Computed values

[PBEsol+DMFT] CoO4SnZn [Imma, no. 74], neutral native Co interstitial (Co_i), 28-atom cell: largest local d moment surviving at long times in the paramagnet = 2.870 μB, highest instantaneous on-site magnetic moment of the d electrons = 2.896 μB
[PBEsol+DMFT] HfMoSe6Zr [P312, no. 149]: largest local d moment surviving at long times in the paramagnet = 1.533 μB, highest instantaneous on-site magnetic moment of the d electrons = 2.266 μB
[PBEsol+DMFT] full-Heusler MnRu2Sn(110) surface, 6.5 Å film (remark: not the ground state): largest local d moment surviving at long times in the paramagnet = 3.827 μB, highest instantaneous on-site magnetic moment of the d electrons = 3.947 μB
[PBEsol+DMFT] Ge4MnNi3Sc2 [P-4m2, no. 115], on the lattice of Y2Ni3MnGe4: largest local d moment surviving at long times in the paramagnet = 2.540 μB, highest instantaneous on-site magnetic moment of the d electrons = 2.996 μB
[PBEsol+DMFT] Mn3Si [Pm-3n, no. 223], at 4 GPa: largest local d moment surviving at long times in the paramagnet = 0.680 μB, highest instantaneous on-site magnetic moment of the d electrons = 2.050 μB, quasiparticle mass renormalisation = 1.777
[PBEsol+DMFT] L12 Pt3Ti [Pm-3m, no. 221], Zr-on-Pt substitution (ZrPt), 16.7% Zr: largest local d moment surviving at long times in the paramagnet = 0.151 μB, highest instantaneous on-site magnetic moment of the d electrons = 1.598 μB
[PBEsol+DMFT] CuMgO2 [Cmme, no. 67], +3% uniaxial strain along [010], other dimensions held: largest local d moment surviving at long times in the paramagnet = 0.879 μB, highest instantaneous on-site magnetic moment of the d electrons = 0.944 μB
[PBEsol+DMFT] CoV [Pm-3m], Mn substituting for Co, 1 in 16: largest local d moment surviving at long times in the paramagnet = 0.902 μB, highest instantaneous on-site magnetic moment of the d electrons = 1.984 μB